Calculated properties

- rutile MnF₂ (space group P4₂/mnm): r²SCAN+U net magnetisation per magnetic atom with non-collinear spins allowed 0.00 μ_B
- Rb₂AlF₅ (space group P4/mmm): r²SCAN+rVV10 volumetric mass density 3.46 g/cm³, formation energy ΔEcp relative to the most competing phases 3 meV atom⁻¹, cohesive energy Ec 4.78 eV atom⁻¹
- Zn₄S₃O (space group P4̄3m), neutral missing oxygen atom, 32-atom cell, from the pure elements: SevenNet-l3i5 (machine-learned potential) ΔEf 4.41 eV
- NbSe₂ (space group P6₃/mmc), nanosheet, 3 layers: PBE+D3(BJ) cleaving energy 0.59 J/m²
- In₆Te₃Se₂S (space group Cm), nanosheet, 1 layer: PBE+D3(BJ) cleaving energy 0.31 J/m²
- TlSbO₃ (space group C2/m): r²SCAN+rVV10 net magnetic moment μ 0.00 Bohr magnetons per atom
- Lu6O7S2 (space group Pm): PBE volumetric mass density 8.79 g/cm³, formation energy ΔEcp relative to the most competing phases 64 meV atom⁻¹, cohesive energy Ec 6.72 eV atom⁻¹
- ZrCoP (space group Pnma), double counting: fixed, kelvin: 600: PBEsol+DMFT at 600 K with a fixed double counting, paramagnetic paramagnetic DMFT band gap 0.0 eV, DMFT mass enhancement 1.2, Sommerfeld constant per formula unit calculated within DMFT 0.90 mJ/(mol K²), maximum single-axis long-lived local moment of the paramagnetic phase from DMFT 0.1 μ_B, maximum instantaneous local moment along a single axis (DMFT) 1.39 μ_B